DFT results

Formula	Symmetry	System	lab value	Functional	Remark	Result
triclinic Ba₇AgB₆O₁₈	P-1	-	-	DFT-r2SCAN	-	net magnetic moment μ 0.0 μB per atom
Na3CmF8	I4/mmm	-	-	DFT-r2SCAN	-	electronic density of states at the Fermi level N(E_F) 0.43 per eV per atom
Ba2CoMnAl2F14	C2/c	-	-	r²SCAN+U	-	spontaneous magnetization 0.092 T
hexagonal intermetallic SmCuSn	P6₃/mmc	-	-	DFT-r2SCAN	-	crystallographic density D_x 8.06 g cm⁻³; energy relative to the most stable decomposition products 38 meV/atom; N(E_F) 0.26 per eV per atom
Ca2Ga2O5	Ima2	+2% biaxial strain in the (001) plane	-	DFT-r2SCAN	-	longest Ca bond length in the first coordination shell 2.562 Å; strain along the (001) plane normal -1.350 %
CaCr2O4	Fd-3m	-	CaCr2O4 (phase not stated): density = 4.8 g/cm³ (pycnometry)	r²SCAN+U	-	crystallographic density D_x 4.21 g cm⁻³; energy relative to the most stable decomposition products 67 meV/atom
orthorhombic intermetallic Ta₂Ni₃PdAu₂	C222	-	-	DFT-PBEsol	-	volume 14 Å3/atom
monoclinic AgGaSe₂O₈	C2/m	-	-	r²SCAN + SOC	-	hole-band spin splitting 0.00 meV; coefficient α of the SOC-induced valence-band spin splitting 0.00 eV Å; magnitude of the conduction-band spin splitting 0.00 meV; SOC-induced spin-splitting parameter α (conduction band) 0.00 eV Å
hexagonal intermetallic CsRb₁₄Tl₂₇	P-62m	-	-	DFT-r2SCAN	-	principal EFG component V_zz at the Cs site 11.2 ×10²¹ V/m²; EFG asymmetry parameter η at the Cs site 0.00; magnitude of e²qQ/h at the Cs site 0.932 MHz; highest NQR transition frequency for Cs 0.200 MHz
tetragonal protactinium tin nitride PaSnN	P4/nmm	-	-	DFT-r2SCAN	-	volume 20 Å3/atom
SrB4O7	Pmn21	-	-	r²SCANh	-	calculated E_g^dir 9.38 eV
hexagonal indium aluminum carbide InAl₂C (10-10) surface	P6₃/mmc	t_film = 13.5 Å	-	DFT (LDA)	-	DOS within ~0.2 eV of E_F 0.236 states/eV per atom
Co₁₆Ta₆Si₇ G phase	-	-	-	DFT-r2SCAN	-	ΔE_f -0.5 eV atom⁻¹
SrNi2Sn	Pmma	-	-	DFT-r2SCAN	-	ρ × λ (worst axis) 18.6 ×10⁻¹⁶ Ω m²
tetragonal calcium nickel arsenide Ca₂Ni₆As₅	I4/mmm	-	-	DFT-r2SCAN	-	modulus of elasticity in shear 45 GPa; elastic modulus (E) 118 GPa
orthorhombic intermetallic Zr₂Al₃	Fdd2	-	-	the RPA on the bulk modulus (on r²SCAN's orbitals)	-	bulk modulus K calculated within the RPA 110.3 GPa
NaAl(AsO4)F	C2/c	-	-	DFT-r2SCAN	-	Bader partial charge averaged over Na sites 0.90 e; Bader partial charge averaged over Al sites 2.63 e; Bader partial charge averaged over As sites 2.88 e; Bader partial charge averaged over O sites -1.37 e; Bader partial charge averaged over F sites -0.91 e
TeOF2	P21	-	-	DFT-r2SCAN	-	C46 -5.0 GPa
BaMg2Al2N4	Cm	holes	-	r²SCAN + SOC	-	maximum PF/τ at 300 K with a Seebeck coefficient of at least 100 μV/K in magnitude 11 ×10¹⁰ W/(m K² s)
WMo2Te6	C2/m	-1.2% biaxial strain in the (001) plane	-	r²SCAN+rVV10	doubtful: the average over energy may be far from the value at the Fermi level itself, and can even change the other way	DOS within ~0.2 eV of E_F 0.527 states/eV per atom
alpha-tin(II) oxide	-	point defect Li_Sn, Δμ at the growth limit of lowest defect ΔH_f	-	r²SCAN+rVV10 with HSE06 band edges	-	formation energy in the 0 charge state with the Fermi level at the valence band maximum 0.48 eV; formation energy in the -1 charge state with the Fermi level at the valence band maximum 0.59 eV
BaLaAuSeS2	Cmcm	holes	-	r²SCAN + SOC	-	(S²σ/τ)_max at T = 300 K 8.4 ×10¹⁰ W/(m K² s); (S²σ/τ)_max at T = 600 K 18 ×10¹⁰ W/(m K² s); (S²σ/τ)_max at T = 900 K 26 ×10¹⁰ W/(m K² s)
monoclinic potassium silver indium chloride KAgInCl₆	C2	-	-	PET-OMAD-S (machine-learned potential)	-	lowest zone-centre optic mode frequency (negative when imaginary) 40.76 cm-1
rhombohedral Sc₆SbO₁₂	R-3	-	-	DFT-r2SCAN	-	strain at ultimate tensile strength (UTS) 10 %; ideal tensile strength in the [001] direction 13.7 GPa
monoclinic sodium plutonium titanium selenide Na₂Pu₂TiSe₆	C2/m	-	-	r²SCAN+rVV10	-	N_6d(E_F) of Pu in states/(eV·Pu atom) 0.011; N_5f(E_F) of Pu in states/(eV·Pu atom) 0.061; N_3d(E_F) of Ti in states/(eV·Ti atom) 0.19; N_4p(E_F) of Se in states/(eV·Se atom) 0.010
BaCoSi2	-	(100) film, about 10 Å thick (on the ordered crystal's own axes), with La for the outermost Ba	-	DFT-PBEsol	-	average nearest-neighbor distance ⟨d_NN⟩ 2.497 Å; thickness between the outermost atoms 7.790 Å; separation between a replacement atom and the closest atom in the rest of the thin film 3.041 Å
TiPdAu2	Pmmn	-	-	DFT-r2SCAN	-	ΔE_f -0.5 eV atom⁻¹
triclinic SrS₂O₇ (strontium pyrosulfate)	P-1	-	-	DFT-r2SCAN	-	ΔE_f -1.9 eV atom⁻¹
cubic Ra₂LiIO₆	Fm-3m	-	-	DFT-r2SCAN	-	ΔE_f -1.9 eV atom⁻¹
hexagonal zirconium cadmium carbide Zr₃CdC₂	P6₃/mmc	-	-	DFT-r2SCAN	-	volume 17 Å3/atom
monoclinic zinc hafnium oxide Zn₂HfO₄	C2/m	-	-	DFT-r2SCAN	-	static k value 15
hexagonal intermetallic Zr₃Ni₂Cu₄	P-62m	-	-	DFT-r2SCAN	-	unscreened plasma frequency 3.44 eV; RMS Fermi velocity 3.48 ×10⁵ m/s; ρ_0λ product 15.2 ×10⁻¹⁶ Ω m²; ω_p,min 2.58 eV; max. plasma freq. 4.72 eV; ρ_0λ along the best axis 8.99 ×10⁻¹⁶ Ω m²